Simulation summary

## tetragonal Fe-Pd compound Fe4Pd5 in No. 139
DFT-HSE06 results
net spin moment: 1.67 μB/atom

## Pd6Ag5Sn in P2/m
DFT-r2SCAN results
enthalpy of formation: -0.20 eV per atom